First-principles data

PBE predicts that InPN₂ in #156 has a conventional cell volume of 55.93 Å³ and a number of atoms in the cell of 4. r2SCAN gives Cu2InAlSe4 in I-4 a unit-cell volume (16 atoms) of 368.2 Å³ and a volume per atom of 23.01 Å³. PET-MAD-S 1.6 (machine-learned potential) gives Cd2Zn2Se2TeS in P3m1 a unit cell volume of 209.7 Å³ and a number of atoms in the cell of 8. rev-vdW-DF2 predicts that P₂Se in #164 has a conventional cell volume of 174.7 Å³ and a number of atoms in the cell of 9. TM gives CaYPd₄In₂ in #187 a volume of the conventional unit cell of 160.7 Å³ and a number of atoms in the cell of 8. PBEsol gives ZnTe in F-43m a unit cell volume of 223.5 Å³ and a number of formula units Z of 4. HSE06 gives Cr₅Ir₄ in #139 a unit cell volume of 226.5 Å³ and a number of atoms in the cell of 18. PBE predicts that CdMgW₂O₈ in #3 has a unit cell volume of 145.7 Å³ and a number of formula units Z of 1. rev-vdW-DF2 gives AgBr in #63 a volume of the conventional unit cell of 182.2 Å³, a number of atoms in the cell of 8 and a volume per atom of 22.77 Å³. r2SCAN predicts that Mg5TeSe4 in Immm has a unit cell volume of 433.4 Å³ and a number of atoms in the cell of 20. r2SCAN+D3(BJ) predicts that Te in #58 has a cell volume V (24 atoms) of 955.2 Å³ and a volume per atom of 39.80 Å³. r2SCAN gives Ca₂IrO₄ in #142 a unit cell volume of 706.2 Å³ and a number of formula units Z of 8.